r²SCAN run on La3IrSn3Ge2 (space group P-62m) finished: energy above hull (E_hull) = 98 meV atom⁻¹, cohesive energy of the solid = 4.82 eV/atom, density of states at the Fermi energy = 0.59 per eV per atom, unrenormalized Sommerfeld coefficient γ_0 = 12.42 mJ/(mol K²), density = 8.13 g/cm^3, formation energy with SOC = -0.763 eV/atom
r²SCAN run on La3Pd8Ag (space group R3m) finished: energy above hull (E_hull) = 21 meV atom⁻¹, cohesive energy of the solid = 4.70 eV/atom, density of states at the Fermi energy = 0.33 per eV per atom, unrenormalized Sommerfeld coefficient γ_0 = 9.4 mJ/(mol K²), density = 9.87 g/cm^3
r²SCAN run on ZrTi2Ni2Pd2As4 (space group Pm) finished: energy above hull (E_hull) = 12 meV atom⁻¹, cohesive energy of the solid = 4.81 eV/atom, density of states at the Fermi energy = 0.17 per eV per atom, unrenormalized Sommerfeld coefficient γ_0 = 4.5 mJ/(mol K²), density = 7.65 g/cm^3
r²SCAN run on Y2BiO2 (space group I4/mmm) finished: energy above hull (E_hull) = 0.0 meV atom⁻¹, cohesive energy of the solid = 6.18 eV/atom, density of states at the Fermi energy = 0.12 per eV per atom, unrenormalized Sommerfeld coefficient γ_0 = 1.40 mJ/(mol K²), density = 6.89 g/cm^3, formation energy with SOC = -2.941 eV/atom [observed: Sommerfeld coefficient = 2.71 mJ/(mol K²) (polycrystal, nominal x = 1.6 sample, normal state at 1000 Oe, specific heat)]